According to r2SCAN meta-GGA, Ca3FeNb2O9 (calcium iron niobium oxide) in P-3m1 has a cell volume V of 185.6 Å³, a number of atoms in the cell of 15 and a volume per atom of 12.37 Å³.
At the PBE+U level, BaMn2B2O7 in P1 shows a cell volume V of 193.3 Å³ and a number of atoms in the cell of 12.
At the EAM (force field) level, the Ti-Ni-Al compound TiNi3Al8 in C222 (remark: doubtful: it relaxed to a cell whose proportions differ from the given one's by over 8%) shows a cell volume V (24 atoms) of 399.8 Å³.
According to r2SCAN meta-GGA, RbLi2YF6 (rubidium lithium yttrium fluoride) in C2/m has a cell volume V of 502.0 Å³ and a number of atoms in the cell of 40.
At the PET-OMat-S (machine-learned potential) level, Nb8Ni2AlSi (niobium nickel aluminum silicide) in P422 shows a cell volume V of 197.8 Å³ and a number of formula units Z of 1.
At the r2SCAN meta-GGA level, γ-magnesium orthogermanate shows a cell volume V of 561.1 Å³, a number of atoms in the cell of 56 and a volume per atom of 10.02 Å³.
According to PET-OMat-S (machine-learned potential), hcp cobalt in P6_3/mmc has a cell volume V of 21.58 Å³ and a number of atoms in the cell of 2.
According to HSE06 hybrid DFT, GdYFe2O6 in Pmc21 has a cell volume V (Z = 2) of 226.8 Å³ and a volume per atom of 11.34 Å³.
At the r2SCAN meta-GGA level, Zr3Ti2Sn3 in P63/mcm shows a cell volume V (Z = 2) of 335.4 Å³ and a volume per atom of 20.96 Å³.
At the DFT-LDA level, lithium aluminum disulfide in I-42d shows a cell volume V of 304.7 Å³ and a number of atoms in the cell of 16.
At the r2SCAN meta-GGA level, Au3PO4 in C2/c shows a cell volume V of 510.1 Å³, a number of formula units Z of 4 and a volume per atom of 15.94 Å³.
According to r2SCAN meta-GGA, YAgF4 (yttrium silver fluoride) in P4/mmm has a cell volume V (6 atoms) of 85.26 Å³ and a volume per atom of 14.21 Å³.
At the r2SCAN+D3(BJ)-ATM+SOC level, Cd4Sb2S in I4/mmm shows a cell volume V (14 atoms) of 382.3 Å³.
At the DFT (PBEsol) level, LiAuH2O2 in Pm shows a cell volume V (6 atoms) of 60.69 Å³ and a volume per atom of 10.11 Å³.
According to r2SCAN+rVV10, AsTeI in Pnma has a cell volume V of 381.6 Å³ and a number of atoms in the cell of 12.
According to SevenNet-0 (machine-learned potential), Ag2ZnSnTe4 (silver zinc tin telluride) in Aem2 has a cell volume V (32 atoms) of 1071 Å³.